r2SCAN run on amorphous Hf₀.₇₃Si₀.₂₂Ta₀.₀₅Ox (remark: a learned potential made the glass) finished: static relative permittivity = 15.4
LAK run on Ba2AgIn2O6 in C2/m (remark: doubtful: it includes the strain energy of another functional's geometry) finished: formation energy from the elements = -1.9 eV per atom